DFT results

crystal & symmetry & system & theory & remark & result \\
\hline
monoclinic MgPSeS2 & C2/m & point defect Br_S & HSE06 hybrid DFT & - & E(+/0) - E_VBM 1.71 eV; donor ionization energy (+/0) 1.74 eV; acceptor ionization energy (0/-) 1.95 eV; E_CBM - E(0/-) 1.50 eV \\
triclinic BiZn2VO6 & P-1 & point defect Zn_Bi & HSE06 hybrid DFT & - & E(+/0) - E_VBM 0.77 eV; donor ionization energy (+/0) 3.28 eV; acceptor ionization energy (0/-) 1.01 eV; E_CBM - E(0/-) 3.04 eV \\
β-SiC & - & point defect Pt_i & DD-RSH-CAM & further charges may be stable & E(2+/+) - E_VBM 0.99 eV; E_CBM - E(2+/+) 1.46 eV; E(+/0) - E_VBM 1.36 eV; donor ionization energy (+/0) 1.09 eV \\
beta-SrCN2 & R-3m & Si on N's site & HSE06 hybrid DFT & further charges may be stable & E(3+/+) - E_VBM 1.64 eV; E_CBM - E(3+/+) 2.74 eV; E(+/0) - E_VBM 1.92 eV; donor ionization energy (+/0) 2.46 eV; acceptor ionization energy (0/-) 2.62 eV; E_CBM - E(0/-) 1.76 eV \\
tetragonal Zn3P2S8 & P-4n2 & point defect Cl_S, site 8i at 0.03 0.24 0.37 & HSE06 hybrid DFT & - & E(+/-) - E_VBM 1.78 eV; E_CBM - E(+/-) 1.67 eV \\
monoclinic BaGa2As2 & P21/c & point defect N_As, site 4e at 0.29 0.11 0.97 & HSE06 hybrid DFT & - & E(0/2-) - E_VBM 1.50 eV; E_CBM - E(0/2-) 0.23 eV \\
orthorhombic La3AlO6 & Cmc21 & point defect La_i & r2SCAN with HSE06 band edges & - & acceptor ionization energy (0/-) 5.50 eV; E_CBM - E(0/-) 0.30 eV \\
rhombohedral Sr6CaZr(BO3)6 & R-3 & point defect Li_Ca & DD-RSH-CAM & - & E(2+/+) - E_VBM 0.87 eV; E_CBM - E(2+/+) 7.41 eV; E(+/-) - E_VBM 2.54 eV; E_CBM - E(+/-) 5.74 eV \\
orthorhombic Au2O3 & Fdd2 & point defect Cl_O, site 8a at 0 0 0.06 & DD-RSH-CAM & - & E(+/0) - E_VBM 2.07 eV; donor ionization energy (+/0) 1.01 eV; acceptor ionization energy (0/-) 2.36 eV; E_CBM - E(0/-) 0.72 eV \\
amorphous O-Te (33.3 at.% Te, balance O) & - & point defect Cl_O, mean over sites & HSE06 hybrid DFT & this method failed its lab check; a learned potential made the glass; the carrier often lies away from the defect & acceptor ionization energy (0/-) 2.05 eV; E_CBM - E(0/-) 1.87 eV; E(+/-) - E_VBM 2.40 eV; E_CBM - E(+/-) 1.53 eV \\
InGa7As8 & F-43m & Ga vacancy, site 24g at 0.0 0.25 0.25 & HSE06 hybrid DFT & - & E(2-/3-) - E_VBM 0.89 eV; E_CBM - E(2-/3-) 0.16 eV \\
α-V2O5 & - & point defect Cl_O, site 4e at 0.25 0.1 0.49 & HSE06 hybrid DFT & further charges may be stable & E(+/0) - E_VBM 2.15 eV; donor ionization energy (+/0) 1.23 eV \\
orthorhombic KNaTe & Pnma & point defect Sb_Te & HSE06 hybrid DFT & - & E(3+/+) - E_VBM 0.17 eV; E_CBM - E(3+/+) 2.72 eV; E(+/0) - E_VBM 0.34 eV; donor ionization energy (+/0) 2.55 eV; acceptor ionization energy (0/-) 1.44 eV; E_CBM - E(0/-) 1.46 eV \\
orthorhombic SrAgAsO4 & Cmcm & point defect La_Sr & HSE06 hybrid DFT & - & E(+/0) - E_VBM 3.07 eV; donor ionization energy (+/0) 0.06 eV \\
cubic Na2PtH6 & Fm-3m & point defect Vac_Pt & r2SCAN with HSE06 band edges & - & E(2+/+) - E_VBM 3.41 eV; E_CBM - E(2+/+) 1.19 eV; E(+/0) - E_VBM 3.44 eV; donor ionization energy (+/0) 1.17 eV \\
stannite-type Cu2HgSnTe4 & - & point defect Hg_Cu & r2SCAN+rVV10 with HSE06 band edges & further charges may be stable & E(+/0) - E_VBM 0.38 eV; donor ionization energy (+/0) 0.01 eV \\